Task: estimate the DFT (r2SCAN) result for tetragonal Y₅Al₂Bi (I4/mcm, #140).
Answer: energy above the convex hull 4 meV/atom, atomisation energy per atom 4.31 eV atom⁻¹, electronic density of states at the Fermi level N(EF) 0.72 per eV per atom, bare linear specific-heat coefficient γb 13.68 mJ/(mol K²), mass per unit volume 5.31 g/cm^3 and formation energy E_f calculated with spin–orbit coupling (SOC) -0.538 eV atom⁻¹

Task: estimate the DFT (r2SCAN) result for rhombohedral Pt₆AgIn₈ (R3̄, #148).
Answer: energy above the convex hull 26 meV/atom, atomisation energy per atom 4.29 eV atom⁻¹, electronic density of states at the Fermi level N(EF) 0.30 per eV per atom, bare linear specific-heat coefficient γb 10.5 mJ/(mol K²), mass per unit volume 12.17 g/cm^3 and formation energy E_f calculated with spin–orbit coupling (SOC) -0.520 eV atom⁻¹

Q: What does DFT (r2SCAN) give for cubic TiAgZn₂ (Fm3̄m, #225)?
A: The energy above the convex hull is 136 meV/atom, the atomisation energy per atom is 2.71 eV atom⁻¹, the electronic density of states at the Fermi level N(EF) is 0.39 per eV per atom, the bare linear specific-heat coefficient γb is 3.72 mJ/(mol K²) and the mass per unit volume is 7.80 g/cm^3.

Task: estimate the DFT (r2SCAN) result for orthorhombic TiIrGe (Ima2, #46).
Answer: energy above the convex hull 7 meV/atom, atomisation energy per atom 6.00 eV atom⁻¹, electronic density of states at the Fermi level N(EF) 0.67 per eV per atom, bare linear specific-heat coefficient γb 4.71 mJ/(mol K²), mass per unit volume 11.47 g/cm^3 and formation energy E_f calculated with spin–orbit coupling (SOC) -0.758 eV atom⁻¹

Task: estimate the r²SCAN+rVV10 result for Ag2AuSnSe4 (I-42m).
Answer: energy above the convex hull 104 meV/atom, atomisation energy per atom 3.19 eV atom⁻¹, electronic density of states at the Fermi level N(EF) 0.59 per eV per atom, bare linear specific-heat coefficient γb 11.04 mJ/(mol K²), mass per unit volume 6.63 g/cm^3 and formation energy E_f calculated with spin–orbit coupling (SOC) -0.135 eV atom⁻¹

Q: What does DFT (r2SCAN) give for Y2ZnIn2 (C2/m)?
A: The energy above the convex hull is 33 meV/atom, the atomisation energy per atom is 3.47 eV atom⁻¹, the electronic density of states at the Fermi level N(EF) is 0.44 per eV per atom, the bare linear specific-heat coefficient γb is 5.20 mJ/(mol K²) and the mass per unit volume is 6.35 g/cm^3.

Task: estimate the DFT (r2SCAN) result for Sr2Pd7Al12 (P-6).
Answer: energy above the convex hull 9 meV/atom, atomisation energy per atom 4.32 eV atom⁻¹, electronic density of states at the Fermi level N(EF) 0.36 per eV per atom, bare linear specific-heat coefficient γb 17.6 mJ/(mol K²) and mass per unit volume 5.69 g/cm^3

Task: estimate the r²SCAN+rVV10 result for monoclinic NbPdTe₂ (P2₁/c, #14).
Answer: energy above the convex hull 26 meV/atom, atomisation energy per atom 4.54 eV atom⁻¹, electronic density of states at the Fermi level N(EF) 0.35 per eV per atom, bare linear specific-heat coefficient γb 3.32 mJ/(mol K²), mass per unit volume 7.69 g/cm^3 and formation energy E_f calculated with spin–orbit coupling (SOC) -0.481 eV atom⁻¹

Task: estimate the DFT (r2SCAN) result for rhombohedral W₇Mn (R3̄m, #166).
Answer: energy above the convex hull 82 meV/atom, atomisation energy per atom 7.29 eV atom⁻¹, electronic density of states at the Fermi level N(EF) 0.48 per eV per atom, bare linear specific-heat coefficient γb 9.12 mJ/(mol K²), mass per unit volume 17.88 g/cm^3 and formation energy E_f calculated with spin–orbit coupling (SOC) 0.086 eV atom⁻¹

Task: estimate the r²SCAN+rVV10 result for tetragonal Ni₂VSe₄ (P4̄2m, #111).
Answer: energy above the convex hull 105 meV/atom, atomisation energy per atom 4.15 eV atom⁻¹, electronic density of states at the Fermi level N(EF) 0.12 per eV per atom, bare linear specific-heat coefficient γb 1.96 mJ/(mol K²) and mass per unit volume 5.14 g/cm^3

Q: What does r²SCAN+rVV10 give for Y5GaBi2 (Pnma)?
A: The energy above the convex hull is 0.0 meV/atom, the atomisation energy per atom is 4.56 eV atom⁻¹, the electronic density of states at the Fermi level N(EF) is 0.43 per eV per atom, the bare linear specific-heat coefficient γb is 8.08 mJ/(mol K²), the mass per unit volume is 6.86 g/cm^3 and the formation energy E_f calculated with spin–orbit coupling (SOC) is -0.815 eV atom⁻¹.

Q: What does DFT (r2SCAN) give for tetragonal CaPt₂AlSi (I4̄m2, #119)?
A: The energy above the convex hull is 70 meV/atom, the atomisation energy per atom is 5.36 eV atom⁻¹, the electronic density of states at the Fermi level N(EF) is 0.41 per eV per atom, the bare linear specific-heat coefficient γb is 4.85 mJ/(mol K²), the mass per unit volume is 8.83 g/cm^3 and the formation energy E_f calculated with spin–orbit coupling (SOC) is -1.002 eV atom⁻¹.

Task: estimate the DFT (r2SCAN) result for orthorhombic Ba₃Au₂In₃ (Cmcm, #63).
Answer: energy above the convex hull 65 meV/atom, atomisation energy per atom 3.17 eV atom⁻¹, electronic density of states at the Fermi level N(EF) 0.65 per eV per atom, bare linear specific-heat coefficient γb 12.16 mJ/(mol K²), mass per unit volume 7.35 g/cm^3 and formation energy E_f calculated with spin–orbit coupling (SOC) -0.662 eV atom⁻¹

Task: estimate the DFT (r2SCAN) result for tetragonal Ti₂Co₃ (I4/mmm, #139).
Answer: energy above the convex hull 14 meV/atom, atomisation energy per atom 5.02 eV atom⁻¹, electronic density of states at the Fermi level N(EF) 0.59 per eV per atom, bare linear specific-heat coefficient γb 7.00 mJ/(mol K²) and mass per unit volume 7.03 g/cm^3

Q: What does DFT (r2SCAN) give for MgNiRh2B (P4/mmm)?
A: The energy above the convex hull is 77 meV/atom, the atomisation energy per atom is 5.09 eV atom⁻¹, the electronic density of states at the Fermi level N(EF) is 0.41 per eV per atom, the bare linear specific-heat coefficient γb is 4.90 mJ/(mol K²) and the mass per unit volume is 7.82 g/cm^3.

Q: What does r²SCAN+rVV10 give for monoclinic Ba₁₂Pd₅Ag (C2/m, #12)?
A: The energy above the convex hull is 15 meV/atom, the atomisation energy per atom is 3.26 eV atom⁻¹, the electronic density of states at the Fermi level N(EF) is 0.60 per eV per atom, the bare linear specific-heat coefficient γb is 25.6 mJ/(mol K²) and the mass per unit volume is 4.60 g/cm^3.